Calculated properties

compound  symmetry  case  method  remark  result
antimony telluride  P-3m1  -  HSE06+SOC  -  300 K intrinsic carrier concentration 5e+16 cm^-3; 600 K intrinsic carrier concentration 1.4e+18 cm^-3; 900 K intrinsic carrier concentration 7.7e+18 cm^-3
CsTlPb2Cl6  Amm2  -  r2SCAN shifted to the HSE06 gap+SOC  -  n_a(589 nm) 2.20; refractive index n along [010] at λ = 589 nm 2.11; RI at 589 nm (along c) 2.17
Zn2HgO3  C2/m  -  HSE06 hybrid DFT  -  unit cell dimension a 3.152 Å; c-axis lattice parameter 25.41 Å; mass density 8.646 g/cc; average nearest-neighbor distance ⟨d_NN⟩ 2.050 Å; avg. distance from Zn to its 6 NNs 2.144 Å
HfRuIrAl  F-43m  -  HSE06 hybrid DFT  -  calculated band gap 0.6 eV
Cs3Pr2PmS6  C2/m  V_Pm defect, in the growth that favours it most  r2SCAN+rVV10 with HSE06 band edges  further charges may be stable  E_f(q = -3, E_F = E_VBM) 7.68 eV
copper cadmium germanium selenide  Pc  holes  r2SCAN+SOC  The undoped crystal's own electrons and holes change the coefficient by 10 μV/K or more up to 10¹⁸ per cm³ at 300 K, up to 10¹⁹ at 600 K and up to 10²⁰ at 900 K, and the second set's often at heavier doping and lower temperature too. Those values, of which some even have their sign reversed, hang on the gap, and on giving electrons and holes the same relaxation time. r2SCAN usually makes a gap too narrow. HSE06 gives these bands a gap of 0.85 eV  absolute Seebeck coefficient S(T = 300 K) at doping level N = 1e+18 cm⁻³ 370 μV K⁻¹; absolute Seebeck coefficient S(T = 300 K) at doping level N = 1e+19 cm⁻³ 284 μV K⁻¹; absolute Seebeck coefficient S(T = 300 K) at doping level N = 1e+20 cm⁻³ 144 μV K⁻¹; absolute Seebeck coefficient S(T = 300 K) at doping level N = 1e+21 cm⁻³ 57 μV K⁻¹
TiVN2  Fd-3m  -  DFT (PBEsol)  -  ΔE_f -1.6 eV/atom
Ca4Sb2N  I4/mmm  -  r2SCAN+rVV10  -  mean atomic volume 26 Å³/atom
Hf2MoFe3  R-3m  -  r2SCAN meta-GGA  -  EFG tensor eigenvalue V_zz for Hf 4.81 ×10²¹ V/m²; EFG asymmetry parameter η at the Hf site 0.00; magnitude of the Hf quadrupole coupling constant 392 MHz; highest-frequency Hf NQR line 84.0 MHz; EFG tensor eigenvalue V_zz for Mo -2.75 ×10²¹ V/m²; EFG asymmetry parameter η at the Mo site 0.00
C22H26CuF6N6O2Si  P-1  -  r2SCAN+rVV10  -  EFG tensor eigenvalue V_zz for O -17.3 ×10²¹ V/m²; EFG asymmetry parameter η at the O site 0.84; magnitude of the O quadrupole coupling constant 10.7 MHz; highest-frequency O NQR line 2.90 MHz
In2BiO5  C2/c  -  MACE-MPA-0 (machine-learned potential)  -  mean atomic volume 15 Å³/atom
LaP  P63/mmc  -  r2SCAN+rVV10  -  Bader volume averaged over La sites 23.1 Å^3; Bader volume averaged over P sites 31.5 Å^3
SrNi3Si2  P63/mmc  -  r2SCAN meta-GGA  -  B_0 110 GPa
VMnFeIr  F-43m  -  r2SCAN meta-GGA  -  optical reflectivity R at 450 nm 66 %; optical reflectivity R at 550 nm 59 %; optical reflectivity R at 633 nm 66 %; optical reflectivity R at 650 nm 66 %
MoFeGe  F-43m  at 300 K  r2SCAN meta-GGA  -  median mean free path of heat-carrying phonons 51 nm; thermal-conductivity-weighted median phonon group velocity 3.4 km/s; median relaxation time of heat-carrying phonons 12 ps
(01-15) CoAl3O6 surface  R-3c  no spin  r2SCAN+U  -  E_surf 2.2 J/m2
Ga5AlAs2Sb4  Pm  V_Sb^0 defect (site 3 of 4), 24-atom cell, from the pure elements  r2SCAN+D3(BJ)  -  E_f 3.1 eV
La3IrO  Pnma  -  r2SCAN meta-GGA  -  shear modulus 23 GPa; tensile modulus 63 GPa
chalcopyrite CdSnAs2  I-42d  Al on Sn's site, in the growth that favours it most  r2SCAN+rVV10 with HSE06 band edges  -  defect formation enthalpy with the Fermi energy at midgap 0.41 eV
CeNiB4  I4/mmm  -  r2SCAN meta-GGA  -  B_0 198 GPa
vanadium tetrafluoride  Pbam  -  r2SCAN+U+rVV10  -  effective electron mass in the c direction 14 m_e; conduction-band effective mass along a 30 m_e
Ag4Cu3  C2/m  (001) surface, 22.6 Å film  HISS  -  calculated band gap 0.0 eV
Y5Pt2Au2  Cmce  -  r2SCAN meta-GGA  -  optical absorption per unit volume of a small spherical particle in water between 400 and 700 nm 25 μm²/μm³; optical absorption per unit volume of a small spherical particle in water between 700 and 1350 nm 5.5 μm²/μm³
Sc4NiIr2Zn  R-3m  -  r2SCAN meta-GGA  -  electronic DOS at the Fermi energy 0.59 per eV per atom